Mn3FePd3Ni (Imm2, orthorhombic) / GGA-PBE (remark: not the ground state) / magnetic moment: 16.27 μB per formula unit
La2CoRh (Amm2, orthorhombic) / r²SCAN / magnetic moment: 0.00 μB per formula unit
Pr4ZnSi3 (Pmm2, orthorhombic) / r²SCAN (remark: 4f moments left out; the magnetic order is undecided) / magnetic moment: 1.56 μB per formula unit
Ca3MgGa6O12(O2) (Cm) / HSE / magnetic moment: 0.00 μB per formula unit
Hf3Fe8Al (R3m, rhombohedral) / r²SCAN / magnetic moment: 15.03 μB per formula unit
MnFe2CuGe2 (P3m1, trigonal) / GGA-PBEsol (remark: another spin order may be lower) / magnetic moment: 5.50 μB per formula unit
FeRuO4 (Pnc2, orthorhombic) / r²SCAN / magnetic moment: 0.00 μB per formula unit
MnCu4ZnInGa (P4/mmm, tetragonal) / r²SCAN (remark: another spin order may be lower) / magnetic moment: 3.87 μB per formula unit
aluminum nitride (AlN) (F-43m, cubic) / r2SCAN+rVV10 / magnetic moment: 0.00 μB per formula unit
C14 ScFe2 (P63/mmc) / optB88-vdW / magnetic moment: 2.53 μB per formula unit
RaPdF4 (Cmc21, orthorhombic) / r²SCAN / magnetic moment: 0.00 μB per formula unit
ZrNi2Be3 (P6/mmm, hexagonal) / r²SCAN / magnetic moment: 0.00 μB per formula unit
FeCo3Ru4Ni6 (Pm) / HSE (remark: doubtful: the cell isn't fully relaxed; another spin order may be lower) / magnetic moment: 19.99 μB per formula unit
CsAlSnO4 (P21) / r²SCAN / magnetic moment: 0.00 μB per formula unit
NaMnTi2F11 (C2/m, monoclinic) / PBE+U (remark: another spin order may be lower) / magnetic moment: 5.00 μB per formula unit
CuAu3Sb4P8F48 (P1, triclinic) / HSE06+D3 / magnetic moment: 0.00 μB per formula unit